1. trigonal cesium sodium platinum fluoride CsNaPtF6 (P312, trigonal): HSE06 theoretical least direct gap 5.11 eV, theoretical band gap with spin-orbit coupling 4.77 eV, theoretical least direct gap with spin-orbit coupling 4.80 eV
2. Ca5Se4S (Immm): GW (G₀W₀@r²SCAN) theoretical least direct gap 4.27 eV, quasiparticle weight at valence top 0.79, quasiparticle weight at conduction bottom 0.81, theoretical band gap with spin-orbit coupling 3.92 eV, theoretical least direct gap with spin-orbit coupling 4.17 eV
3. rhombohedral sodium neptunium zirconium sulfide Na3Np3ZrS8 (R-3m, rhombohedral): r²SCAN theoretical least direct gap 0.30 eV
4. orthorhombic Sc3BO6 (Pnma, orthorhombic): HSE06 theoretical least direct gap 6.30 eV